{"compound": "film of tetragonal K₂PdCl₄(201) on tetragonal CuGaTe₂(110)", "method": "r²SCAN+rVV10", "W_sep [J/m2]": 0.192, "shortest film–substrate distance [angstrom]": 2.42, "interface dipole potential [eV]": -0.588}
{"compound": "film of zircon-type ThSiO₄(110) on orthorhombic InS(101)", "method": "r²SCAN+rVV10", "W_sep [J/m2]": 0.955, "shortest film–substrate distance [angstrom]": 2.25, "interface dipole potential [eV]": -0.0621}
{"compound": "W(110) on a Ta₂O₅(100) substrate", "method": "r²SCAN+rVV10", "remark": "this method failed a lab check: a work of adhesion's change between two substrates", "W_sep [J/m2]": 1.97, "effective work of adhesion min(W_sep, 2γ_metal) [J/m2]": 1.97, "equilibrium contact angle [deg]": 120}
{"compound": "film of pyrite-type PdSb₂(100) on cubic TiN(100)", "method": "r²SCAN+rVV10", "W_sep [J/m2]": 1.02, "shortest film–substrate distance [angstrom]": 2.85, "contact potential difference (CPD) [eV]": 1.75}
{"compound": "film of pyrochlore Gd₂Ti₂O₇(100) on zinc-blende BN(100)", "method": "r²SCAN+rVV10", "W_sep [J/m2]": 2.69, "shortest film–substrate distance [angstrom]": 1.38}
{"compound": "film of L12 ScRh₃(111) on orthorhombic Cu₃Sn(100)", "method": "r²SCAN+rVV10", "W_sep [J/m2]": 3.60, "shortest film–substrate distance [angstrom]": 2.63, "contact potential difference (CPD) [eV]": -0.41}
{"compound": "Pmmn CuTe(001) on I41/amd HfSiO4(100)", "method": "r²SCAN+rVV10", "remark": "this method failed a lab check: work of separation", "W_sep [J/m2]": 0.33}
{"compound": "F-43m BP(110) on Pnma LaRhO3(100)", "method": "r²SCAN+rVV10", "W_sep [J/m2]": 3.26, "shortest film–substrate distance [angstrom]": 1.42, "interface dipole potential [eV]": 1.29}
{"compound": "I4/mmm Gd2BiO2(103) on Fm-3m CoSi2(110)", "method": "r²SCAN+rVV10", "W_sep [J/m2]": 1.67, "shortest film–substrate distance [angstrom]": 1.72, "contact potential difference (CPD) [eV]": -1.33}
{"compound": "Fm-3m NaCl(100) on P-3m1 Ho2O2Se(0001), fit 2", "method": "r²SCAN+rVV10", "W_sep [J/m2]": 0.332, "shortest film–substrate distance [angstrom]": 2.61, "interface dipole potential [eV]": -0.0955}
{"compound": "film of cubic InSb(110) on orthorhombic GeAsSe(001)", "method": "r²SCAN+rVV10", "W_sep [J/m2]": 0.18, "shortest film–substrate distance [angstrom]": 3.45, "interface dipole potential [eV]": -0.06}
{"compound": "film of trigonal HfS₂(0001) on tetragonal InGaSb₂(112) [zincblende (110)]", "method": "r²SCAN+rVV10", "W_sep [J/m2]": 0.21, "shortest film–substrate distance [angstrom]": 3.44, "interface dipole potential [eV]": 0.54}
{"compound": "film of cubic CaO(100) on hexagonal InN(101̄0)", "method": "r²SCAN+rVV10", "W_sep [J/m2]": 1.09, "shortest film–substrate distance [angstrom]": 2.23, "interface dipole potential [eV]": -2.09}
{"compound": "film of ε-Cu₁₅Si₄(110) on rutile-type RuO₂(100)", "method": "r²SCAN+rVV10", "W_sep [J/m2]": 2.05, "shortest film–substrate distance [angstrom]": 1.66, "contact potential difference (CPD) [eV]": -1.32}
{"compound": "film of cubic CdS(110) on tetragonal AgLaOS(102)", "method": "r²SCAN+rVV10", "W_sep [J/m2]": 0.805, "shortest film–substrate distance [angstrom]": 2.25, "interface dipole potential [eV]": 0.971}
{"compound": "film of tetragonal AgLaOS(001) on tetragonal GeO₂(100)", "method": "r²SCAN+rVV10", "W_sep [J/m2]": 0.55, "shortest film–substrate distance [angstrom]": 2.35, "interface dipole potential [eV]": -1.06}